| formula | space group | case | functional | remark | result |
|---|---|---|---|---|---|
| RbTlSnS3 | Cmcm | - | r2SCAN+rVV10 | - | hull distance 21 meV/atom; cohesion energy 3.44 eV/atom; volumetric mass density 4.89 g/cm^3; heat of formation with spin-orbit effects included -0.769 eV/atom |
| Sb₈Te₉ | R3̄m | - | r2SCAN with spin–orbit coupling | The undoped crystal's own electrons and holes change the coefficient by 10 μV/K or more up to 10¹⁹ per cm³ at 300 K, up to 10²⁰ at 600 K and up to 10²⁰ at 900 K, and the second set's often at heavier doping and lower temperature too. Those values, of which some even have their sign reversed, hang on the overlap, and on giving electrons and holes the same relaxation time. r2SCAN can close a real gap. HSE06 gives these bands no gap | intrinsic S at T = 300 K (DOS scattering model) 0 μV K⁻¹; intrinsic S at T = 600 K (DOS scattering model) -25 μV K⁻¹ |
| InGaSnF₆ | P3m1 | - | r2SCAN+rVV10 | - | layer thickness between outermost atomic planes 3.63 Å; single-layer strain on separation from the parent crystal 0.0 %; d_interlayer (bulk) 4.99 Å; minimum interatomic separation between neighbouring layers 3.07 Å |
| WMo₂Se₂Te₄ | P6̄m2 | -3% biaxial strain in the (0001) plane | r2SCAN+rVV10 | - | strain energy 26.02 meV/atom; half-trace of the in-plane stress tensor (compression negative) -5.924 GPa |